r2SCAN shifted to the HSE06 gap gives Gd$_{3}$VO$_{7}$ in C222$_{1}$, No. 20 a n$_{∞}$ of 2.26, an optical permittivity ε$_{opt}$ of 5.11, a n(589 nm) of 2.39, a zero-frequency electronic birefringence Δn(0) of 0.056, an optical anisotropy Δn (589 nm) of 0.072 and a reciprocal dispersive power of 11. r²SCAN predicts that MnCoB$_{3}$ in Cmcm, No. 63 has an average volume per atom of 7.7 A^3/atom. GGA-PBEsol gives half-Heusler TiPtGe in F$\bar{4}$3m, No. 216 an average volume per atom of 17.3 A^3/atom. r2SCAN+rVV10 predicts that kermesite (antimony oxysulfide) has an elastic stiffness C44 of 36.8 GPa, an elastic stiffness C55 of 13.3 GPa, an elastic stiffness C66 of 22.0 GPa, an elastic stiffness C14 of -4.5 GPa, an elastic stiffness C15 of 1.7 GPa and an elastic stiffness C16 of -0.4 GPa. r²SCAN predicts that Ni$_{4}$SnAs$_{3}$ in P$\bar{6}$m2, No. 187 has a density of 8.12 g/cc, a signed distance to the hull of all other phases (positive above) of 31 meV/atom, a cohesive energy of 4.07 eV per atom and a DOS at E$_{F}$ of 0.44 per eV per atom. r²SCAN predicts that Ca$_{4}$CePu$_{3}$N$_{8}$ in R$\bar{3}$m, No. 166 has a formation energy relative to the convex hull of 0.0 meV/atom, a cohesive energy of 5.24 eV per atom, a density of 7.79 g/cc and a formation energy with SOC of -1.500 eV per atom. HSE gives a zinc-for-indium substitution complexed with a missing indium atom in indium phosphide (InP) (remark: Zn_In–v_In(0) can rearrange into a lower defect; the host may rearrange around Zn_In–v_In(0); Zn_In–v_In can rearrange into a lower defect) a defect magnetic moment μ in the q = 0 state of 0 μB. r²SCAN gives MgGaON in Pca2$_{1}$, No. 29 (remark: signs depend on the cell's orientation) an ionic Pockels tensor component r$_{33}$^ion of -1.36 pm/V, an ionic Pockels tensor component r$_{13}$^ion of 0.82 pm/V, an ionic Pockels tensor component r$_{23}$^ion of 0.72 pm/V, an ionic Pockels tensor component r$_{51}$^ion of 0.58 pm/V and an ionic Pockels tensor component r$_{42}$^ion of 0.53 pm/V. TASK predicts that strontium oxide (SrO) in P6$_{3}$/mmc, No. 194 has a calculated direct gap E$_{g}$,dir of 5.042 eV. Experiment gives SrO (phase not stated) a smallest direct gap of 5.79 eV (2 K, at X). PET-MAD-S 1.6 (machine-learned potential) gives CaRuGa$_{2}$ in R$\bar{3}$m, No. 166 a lowest optical phonon frequency at Γ (imaginary shown as negative) of 109.3 cm^-1. r²SCAN predicts that Rh$_{6}$In$_{2}$C in Fm$\bar{3}$m, No. 225 has a CIELAB lightness L* of 84, a CIELAB a* (+ red, − green) of -2, a colour coordinate b* of 7 and a chroma (C*$_{ab}$) of 8. r²SCAN gives CuAlSTe in P1 a relative energy E$_{rel}$ (reference: I212121 ordering) of 45.34 meV/atom.